DFT results

Mg2SnZn2O5 (R3m) was studied in HSEsol+SOC, where its unit cell volume (hexagonal axes) equals 377.6 Å³ and its number of atoms in the cell equals 30.
IrPtCu₂Al₂ (Fmm2, no. 42) was studied in HSE06, where its unit cell volume equals 348.0 Å³ and its number of atoms in the cell equals 24.
Within PET-OMat-S (machine-learned potential), Hf₂FeN (P6₃/mmc, no. 194) is found to have a unit cell volume of 115.3 Å³ and a number of atoms in the cell of 8.
Within EAM (force field), Ag (Im-3m) is found to have a unit cell volume (2 atoms) of 34.39 Å³ and a volume per atom of 17.19 Å³.